DFT results

At the PET-OMAD-S (machine-learned potential) level, orthorhombic ZrScCo4Si4 (zirconium scandium cobalt silicide) (Cmmm, orthorhombic) shows a Voigt–Reuss–Hill shear modulus of 100.3 GPa, an E_VRH of 252.1 GPa, an ω_max(Γ) of the simulation cell of 500.2 1/cm, an alloy formation enthalpy from the I4/mmm parent compounds ScCo2Si2 and ZrCo2Si2 of -1.355 meV per atom, a ν (Hill average) of 0.257 and a polycrystalline longitudinal sound velocity of 7.088 km/s. According to GGA-PBEsol, Ca3PCl3 perovskite has a lowest optical phonon frequency at Γ (imaginary shown as negative) of 67.94 1/cm, a mean κ_lat (T = 300 K) of 3.856 W/m-K and a mean phonon thermal conductivity κph at 300 K, excluding phonon-isotope scattering of 3.917 W/m-K. At the r²SCAN with spin-orbit coupling level, tetragonal AuGaTe2 (gold gallium telluride) (I-42d, tetragonal) shows an E_inv (r2SCAN, negative for inverted bands) of -0.32 eV. According to r²SCAN, orthorhombic MoRu2B (molybdenum ruthenium boride) (Cmcm, orthorhombic) has a magnetization M of 0.0 Bohr magnetons per atom. According to r²SCAN, spinel Y2MgS4 (Fd-3m) has a heat of formation of -2.2 eV per atom. According to HSE, RbCl5 (I4/mmm) has a calculated direct band gap of 3.87 eV. At the HSEsol level, LaCuNCl (R3m) (at 3 GPa) shows a calculated Eg of 3.2 eV. At the r²SCAN level, tetragonal LiCuHgCl4 (lithium copper mercury chloride) (I-4, tetragonal) shows a calculated density of 3.99 g cm⁻³, an energy relative to competing phases of 54 meV per atom and an atomisation energy per atom of 2.65 eV per atom. According to optB86b-vdW, hexagonal Li6PAs (P-6m2, hexagonal) ((10-10) plane strained biaxially by +4.5%) has a harmonic mean of the directional hole effective masses of 0.458 m_e, a strain energy per atom of 15.79 meV per atom and an average of the two in-plane principal stresses (tension taken as positive) of 3.558 GPa. At the r²SCAN level, trigonal YFeI (yttrium iron iodide) (P-3m1, trigonal) shows a calculated Eg of 0.0 eV. At the r²SCAN+rVV10 fit to orders level, K3Mn2OsH9 (R-3m) (transition: Néel) shows a mean-field T_N from exchange constants fitted to magnetic orderings of 133 K, a paramagnetic Curie temperature θp by total-energy mapping of magnetic orders of -234 K, a magnon bandwidth W from a fit to the energies of magnetic configurations of 15 meV and a magnon velocity from energy mapping of 7.9 km/s. At the r²SCAN level, Y2PtGe6 (Cm) shows a magnetization M of 0.0 Bohr magnetons per atom.